DFT results

At the r2SCAN level, KRu₄O₈ (potassium ruthenium oxide) in I4/m shows a resistivity times mean free path along worst axis of 529 ×10⁻¹⁶ Ω m². According to r2SCAN shifted to the HSE06 gap, KPd2F5 in Pnma has a refractive index at 589 nm (along a) of 1.75, a refractive index at 589 nm (along b) of 1.82 and a refractive index at 589 nm (along c) of 1.87. According to vdW-DF2, the Sr-Ir-Rh-In compound Sr₂IrRhIn₄ in Amm2 (remark: doubtful: it relaxed to a cell whose proportions differ from the given one's by over 8%) has a density of states within about 0.2 eV of the Fermi level of 0.513 states/eV per atom. At the r2SCAN shifted to the HSE06 gap level, DyWO₄Br in P1̄ shows a refractive index at long wavelengths of 1.95, an electronic permittivity of 3.82, a refractive index at 589 nm of 2.00, a birefringence at long wavelengths of 0.104, a birefringence at 589 nm of 0.113 and a Abbe number of 31. At the r2SCAN+SOC level, Cu2SnTe3 in Imm2 (+1.5% biaxial strain in the (010) plane) shows a density of states within about 0.2 eV of the Fermi level of 0.105 states/eV per atom, an energy relative to the unstrained cell of 3.805 meV/atom and a mean in-plane stress, positive in tension of 1.377 GPa. At the r2SCAN+rVV10 with dielectric-dependent hybrid r2SCAN band edges level, AlInAs₂(112) [zincblende (110)] deposited on AgInSe₂(110), fit 2 (remark: not checked against measurements) shows a valence offset (film less substrate) of 0.34 eV and a conduction offset (film less substrate) of 0.88 eV. According to r2SCAN, BaMg₄Si₃ (barium magnesium silicide) in P4/mmm has a bulk modulus of 55 GPa. According to r2SCAN+SOC, a ruthenium dopant on a titanium site in Ti₂GaC MAX phase in P6₃/mmc (1 out of 16) (remark: doubtful: it includes the strain energy of another functional's geometry) has a substitution energy of 1.63 eV. At the r2SCAN level, Ti₄AlC₂Bi in P6̄m2 shows an interband ε2 (0.5 eV) of 69, an interband ε2 (0.75 eV) of 44, an interband ε2 (1 eV) of 30, an interband ε2 (1.25 eV) of 26, an interband ε2 (1.5 eV) of 23 and an interband ε2 (2 eV) of 17. At the r2SCAN level, the Mg₄B₆O₁₂Te (310) surface in I4̄3m shows a surface energy of 1.04 J/m². At the r2SCAN level, Na₂BaMo₂O₈ (sodium barium molybdenum oxide) in C2/c shows a calculated least direct gap of 4.63 eV. According to r2SCAN, Na₃AuB₃H₃ in Im3̄ has a least plasma energy over polarisations of 1.67 eV, a ratio of the second-greatest to the greatest of the three principal plasma energies of 1, a share of sunlight that a flat surface absorbs of 63 %, a transmittance of daylight through a film 200 nm thick of 3 %, a plasmonic quality −ε1/ε2 at 555 nm of 0.45 and a reflectance at 555 nm of 31 %. At the r2SCAN level, TlCaGaO4 in Cmcm shows a field gradient Vzz (Tl) of 32.8 ×10²¹ V/m², a field gradient's asymmetry (Tl) of 0.77, a field gradient Vzz (Ca) of -0.81 ×10²¹ V/m², a field gradient's asymmetry (Ca) of 0.29, a quadrupole coupling size (Ca) of 0.795 MHz and a highest NQR line (Ca) of 0.169 MHz. At the r2SCAN level, the Rh-Pd-Au compound RhPd₈Au₂ in C2/m shows a mean Bader charge (Rh) of 0.22 e, a mean Bader charge (Pd) of 0.02 e and a mean Bader charge (Au) of -0.18 e. At the r2SCAN shifted to the HSE06 gap + spin-orbit coupling level, Tl3SbBr6 in P42/m shows a refractive index at long wavelengths of 2.43, an electronic permittivity of 5.92, a refractive index at 589 nm of 2.70, a birefringence at long wavelengths of 0.061, a birefringence at 589 nm of 0.074 and an onset of direct absorption at 1 per μm of 2.49 eV. According to r2SCAN, the Sc-Ru-Al compound ScRu₅Al₄ in P4/mmm has a shear modulus of 89.8 GPa, a Young's modulus of 234 GPa, a Poisson ratio of 0.31, a density of 7.88 g/cm³, a hydrostatic bulk modulus of 201 GPa and a universal anisotropy index of 0.05. At the r2SCAN level, KSc₅S₈ (potassium scandium sulfide) in C2/m shows a field gradient Vzz (K) of -1.60 ×10²¹ V/m², a field gradient's asymmetry (K) of 0.89, a quadrupole coupling size (K) of 2.33 MHz and a highest NQR line (K) of 1.31 MHz. At the r2SCAN level, Ca2Ag3Zn in Fmmm shows an interband ε2 (3 eV) of 3.2 and an interband ε2 (5 eV) of 3.7. According to r2SCAN, Cu₂InAlSe₂S₂ in C2 has a largest Pockels coefficient of 3.18 pm/V, a largest n3r of 67.9 pm/V and a largest n3r over the permittivity along the field of 6.63 pm/V. At the r2SCAN+rVV10 level, C₃H₆KO₇P in P2₁2₁2₁ shows an electrons per atom (filled shells, K 3p) of 6.0, a band centre from the valence band top (filled shells, K 3p) of -11.10 eV, an electrons per atom (filled shells, H 1s) of 0.5, a band centre from the valence band top (filled shells, H 1s) of -5.95 eV, an electrons per atom (filled shells, C 2p) of 2.4 and a band centre from the valence band top (filled shells, C 2p) of -5.47 eV. At the r2SCAN level, V12CoSn3 in Pmmm shows a mean Bader basin volume (V) of 12.6 Å³, a mean Bader basin volume (Co) of 16.4 Å³ and a mean Bader basin volume (Sn) of 22.1 Å³. At the r2SCAN with HSE06 band edges level, a lanthanum dopant on a barium site in Ba₃NF₃ in P2₁/m (on the 2e position, fractional coordinates 0.08, 0.25, 0.37) (remark: further charges may be stable) shows a transition level above valence band (+1/0) of 2.26 eV and a transition level below conduction band (+1/0) of 0.01 eV. At the LDA level, rock-salt TiN in Fm3̄m (+2% equibiaxial strain in (111), other strain components zero) shows a lowest optical phonon at the zone centre (negative if imaginary) of 505.5 cm⁻¹. At the r2SCAN level, the Sc-Mg-In compound ScMg₂In in Amm2 shows an interband ε2 (3 eV) of 14 and an interband ε2 (5 eV) of 5.5. According to r2SCAN, YNiSi (yttrium nickel silicide) in I4₁md has a mean Bader basin volume (Y) of 15.1 Å³, a mean Bader basin volume (Ni) of 18.4 Å³ and a mean Bader basin volume (Si) of 20.6 Å³. At the r2SCAN with HSE06 band edges level, an antimony dopant on a tin site in Cu₆Zn₃Sn₃Se₄S₈ in Cm (crystallographic site 2a located at 0.0, 0, 0.51) shows a unpaired electrons (charge +1) of 0.00 and a unpaired electrons (charge 0) of 1. According to SevenNet-l3i5 (machine-learned potential), CdSnO3 in R3c (R3 order with 100% unlike pairs) has an energy relative to the R-3 order with 25% unlike pairs of 32.67 meV/atom. According to r2SCAN, Ca2Au4Zn5 in Fmmm has an absorption of a small sphere in water (400 to 700 nm) of 23 μm²/μm³ and an absorption of a small sphere in water (700 to 1350 nm) of 4.7 μm²/μm³. According to PBEsol+DMFT at 600 K, HfTi5N4 in C2/m has a magnetic ions' share of the states at the poorer edge of the gap by DMFT, taken as 0 if there is no gap or a wide band sets it of 0.00 %. At the HSE06 level, an aluminum dopant on a hafnium site in Hf₂ON₂ in P1 (crystallographic site 1a located at 0.3, 0.04, 0.75) (remark: further charges may be stable) shows a transition level above valence band (0/-1) of 0.44 eV and a transition level below conduction band (0/-1) of 2.72 eV. According to r2SCAN+U+rVV10, Tl₂NiCl₂F₂ in C2/m has a largest spin moment within a sphere of 1.67 μB. According to r2SCAN, YCo₄Ge₆ (yttrium cobalt germanide) in I4̄2m has an electrons per atom (filled shells, Y 4d) of 2.2, a band centre from the Fermi level (filled shells, Y 4d) of -3.76 eV, an electrons per atom (filled shells, Co 3d) of 8.0, a band centre from the Fermi level (filled shells, Co 3d) of -2.29 eV, an electrons per atom (filled shells, Ge 4s) of 1.4 and a band centre from the Fermi level (filled shells, Ge 4s) of -9.30 eV.